Calculated properties

[r2SCAN meta-GGA] Si-site P at the interface of TiSi2(311) (C54 structure) with silicon (111), 0.43·10¹⁴ at./cm² (remark: an idealized interface; this method failed its lab check): n-type SBH modulation by the interfacial dopant, relative to the undoped contact = -0.01 eV
[HSE06 hybrid DFT] B_Si substitutional impurity at the WSi2(110)∥Si(001) interface, 1.12·10¹⁴ at./cm² (remark: an idealized interface; the same calculation in r2SCAN failed its lab check): n-type SBH modulation by the interfacial dopant, relative to the undoped contact = -0.07 eV